First-principles data

Compound; Space group; Theory; Unit cell volume (Z = 1) [Å³]
hexagonal Ru7Rh; #187; DFT (r2SCAN); 108.6